Sc₄MgPd₃ (space group P4/mmm) by DFT (r2SCAN) → unscreened plasma frequency 4.45 eV, vF,rms 4.61 ×10⁵ m/s, ρ0λ product 12.4 ×10⁻¹⁶ Ω m², lowest plasma frequency ωp 4.28 eV, largest intraband plasma frequency 4.54 eV, best-axis ρλ 11.9 ×10⁻¹⁶ Ω m²
BaRhIrGa₂ (space group I-4m2) by DFT (r2SCAN) → ⟨q_Bader⟩(Ba) 1.30 e, ⟨q_Bader⟩(Rh) -0.64 e, ⟨q_Bader⟩(Ir) -1.04 e, ⟨q_Bader⟩(Ga) 0.19 e
K₂Np₂PuSe₆ (space group C2/m) by r²SCAN+rVV10 → computed band gap in the semiconducting spin channel 3.20 eV
CaRhPt₂B (space group P4/mmm) by DFT (r2SCAN) → DOS at EF with SOC 0.07 per eV per atom, cohesive energy including spin-orbit coupling 5.43 eV per atom